Crystal; Symmetry; System; Functional; Result
K2TcO4; I4/mmm; -; HSE06 hybrid DFT; formation energy per atom -1.55 eV atom⁻¹
Al2PAs; Pm; +1.6% strain applied along the [010] axis; DFT (PBE); static relative permittivity 11.1
U3Sb2As3; P21/m; -; the free ion's multiplets; effective magnetic moment of the free f ion at 300 K 3.7 μ_B
β-lead monoxide; Pbcm; gap: HSE06, wavelength: 589, thickness: 500; r2SCAN+rVV10; calculated Kane energy at the minimum direct band gap 2.67 eV